Compound & Symmetry & Method & Result \\
\hline
AlFeTa & Imma & DFT-r2SCAN & EFG V$_{zz}$ (Ta) 3.83 ×10²¹ V/m²; η of the EFG at Ta 0.59; Ta quadrupolar coupling magnitude 294 MHz; maximum tantalum nuclear quadrupole resonance (NQR) frequency 60.7 MHz; EFG V$_{zz}$ (Fe) -2.20 ×10²¹ V/m²; η of the EFG at Fe 0.57 \\
Tl$_2$NaRbBr$_4$ & P2/m & r²SCAN+rVV10 & m* of holes at 7° from the normal to (001) 0.80 m_e; m* of holes at 7° from the a-axis 2.1 m_e; m*$_h$,b 2.2 m_e \\
Zn$_2$AgY$_3$ & P-3m1 & DFT (LDA) & D(E) averaged from about 0.2 eV below to about 0.2 eV above E$_F$ 1.068 states/eV per atom \\
Ca3Al3Si2TaO14 & P321 & DFT-PBEsol & Hill shear modulus 44.96 GPa; E$_{VRH}$ 118.7 GPa; elastic stiffness constant C$_{11}$ 151.5 GPa; elastic stiffness constant C$_{12}$ 76.56 GPa; elastic stiffness constant C$_{13}$ 78.97 GPa \\